{"formula": "Mg3HfRh8 intermetallic", "sg": "P3m1, trigonal", "xc": "GGA-PBEsol", "ΔH_f [eV atom⁻¹]": -0.37}
{"formula": "Zn2ScPd2", "sg": "C2/m", "xc": "r²SCAN", "ΔH_f [eV atom⁻¹]": -0.66}